Compound, Space group, Theory, "Volume dependence of the magnetic moment, ∂ln m/∂ln V", Bulk modulus [GPa]
monoclinic MnPd3Ga, "C2/c, No. 15", r²SCAN, 0.33, 154